First-principles data

crystal; space group; theory; result
GeSi2Se6; C2/c; r2SCAN; "unit cell volume (36 atoms) 969.8 Å³; volume per atom 26.94 Å³"
intermetallic Mn3Co4Ga; P4/mmm; r2SCAN; "volume of the conventional unit cell 92.35 Å³; number of formula units Z 1; volume per atom 11.54 Å³"
KCaBr3; Pnma; r2SCAN+rVV10; "unit cell volume 648.6 Å³; number of atoms in the cell 20; volume per atom 32.43 Å³"
ordered AgAl0.5Ga0.5S2; I-4; PET-OMat-S (machine-learned potential); "volume of the conventional unit cell 349.8 Å³; number of atoms in the cell 16"
intermetallic Eu3Cu3Bi4; I-43d; PBE+U; "cell volume V (40 atoms) 1073 Å³; volume per atom 26.82 Å³"
intermetallic Co2Pt3; I4/mmm; MACE-MPA-0 (machine-learned potential); "conventional cell volume (10 atoms) 139.9 Å³; volume per atom 13.99 Å³"
intermetallic HfNbMo6; Amm2; r2SCAN; "unit cell volume 262.4 Å³; number of formula units Z 2"
Ag2Bi2O2SSe; P4mm; rev-vdW-DF2; "unit-cell volume 147.3 Å³; number of formula units Z 1"
iron nickel oxide (FeNiO2); P4/mmm; PET-OMat-S (machine-learned potential); "unit cell volume (Z = 1) 40.16 Å³; volume per atom 10.04 Å³"
(H3O)KBeF4; P3; r2SCAN+rVV10; "conventional cell volume 110.7 Å³; number of atoms in the cell 10"
magnesium scandium aluminum oxide (MgScAlO4); Imma; PBEsol; "conventional cell volume 299.6 Å³; number of atoms in the cell 28; volume per atom 10.70 Å³"
Ti2CoPt2CuZn2; P-4m2; r2SCAN; "cell volume V 111.5 Å³; number of formula units Z 1"
yttrium cobalt iodide (Y6CoI11); P-1; r2SCAN+U+rVV10; "unit cell volume 670.5 Å³; number of formula units Z 1; volume per atom 37.25 Å³"
SbS; F-43m; rVV10; unit cell volume (Z = 4) 263.8 Å³
Ag3TaSSe3; R3m; r2SCAN; volume of the unit cell (hexagonal axes, Z = 3) 709.3 Å³
Mg3SSeTe; Imm2; PBEsol; "volume of the unit cell 324.3 Å³; number of atoms in the cell 12"
Sr2AlTaO6; I4/m; SCAN0; "cell volume V 231.5 Å³; number of atoms in the cell 20; volume per atom 11.57 Å³"
ZrSSe; P3m1; optB88-vdW; "unit cell volume 72.69 Å³; number of atoms in the cell 3"
promethium zinc phosphide (PmZn3P3); P63/mmc; r2SCAN; "conventional cell volume 278.0 Å³; number of atoms in the cell 14"
magnesium titanium oxide (Mg6TiO8); Fm-3m; r2SCANh; "unit cell volume 594.0 Å³; number of formula units Z 4"
Cr2F5; Cmmm; r2SCAN+U; "conventional cell volume 989.2 Å³; number of formula units Z 4; volume per atom 35.33 Å³"
lithium arsenide (LiAs); P4/mmm; PW91; conventional cell volume (2 atoms) 32.82 Å³
sodium calcium aluminum hydride (NaCaAlH6); F-43m; PBEsol; unit cell volume (Z = 4) 353.5 Å³
NiCuRu; P3m1; r2SCAN; unit cell volume (3 atoms) 36.12 Å³